First-principles data

HfMoN (space group P4/nmm) | DFT-r2SCAN | crystal density 12.15 g/cm^3 | decomposition energy ΔEd (compound minus competing phases) 35 meV per atom | cohesive energy of the solid 6.87 eV per atom | DOS at EF 0.35 per eV per atom
glassy Si0.59Ta0.41O1.604N0.401 | a learned potential | density (d) 4.525 g/cm^3 | number density of atoms 67.074 atoms/nm³ | average coordination number of the cations 4.451